Formula	Space group	Method	Result
rhombohedral Be$_{2}$Mg$_{3}$Se$_{2}$Te$_{3}$	R3m	PET-OMat-S (machine-learned potential)	unit cell volume (hexagonal axes, 30 atoms) 805.4 Å³
trigonal RbInBr$_{3}$	P$\bar{3}$	r2SCAN+rVV10	cell volume V (Z = 4) 709.4 Å³
monoclinic InAlSe$_{2}$	C2/m	PET-OMAD-S (machine-learned potential)	unit cell volume 452.2 Å³; number of formula units Z 4; volume per atom 28.26 Å³
triclinic K$_{12}$PbTi$_{11}$S$_{30}$	P1	r2SCANh	unit cell volume (54 atoms) 1329 Å³; volume per atom 24.62 Å³
Co3Ni5	Pmm2	HSE06 hybrid DFT	unit-cell volume (8 atoms) 92.87 Å³; volume per atom 11.61 Å³
orthorhombic Ba$_{2}$BiBrCl$_{6}$	Immm	r2SCAN+rVV10	volume of the unit cell 561.6 Å³; number of atoms in the cell 20
orthorhombic KGaS$_{3}$	Cmc2$_{1}$	PET-OMAD-S (machine-learned potential)	volume of the conventional unit cell 487.9 Å³; number of formula units Z 4; volume per atom 24.40 Å³
orthorhombic TaWSi$_{4}$	Cmmm	r2SCAN meta-GGA	cell volume V (12 atoms) 167.2 Å³; volume per atom 13.93 Å³
Ba3MgSn3	C2/m	r2SCAN meta-GGA	cell volume 1030 Å³; number of formula units Z 4
rhombohedral Fe$_{4}$GeO$_{8}$	R3m	r2SCAN+U	conventional cell volume (hexagonal axes, 39 atoms) 747.2 Å³; volume per atom 19.16 Å³
AgK4RbO2Te	#123	AM05	cell volume 278.8 Å³; number of atoms in the cell 9
tetragonal CaAg$_{2}$Sn	P4/mmm	PET-OMat-S (machine-learned potential)	unit cell volume (4 atoms) 91.35 Å³